First-principles data

Pd4In3Ga4 (space group Immm) | DFT (r2SCAN) | energy above the hull (EAH) 111 meV atom⁻¹ | atomisation energy per atom 3.58 eV/atom | DOS at the Fermi level 0.35 per eV per atom | bare electronic specific heat coefficient γ 9.0 mJ/(mol K²) | theoretical density 8.92 g/cc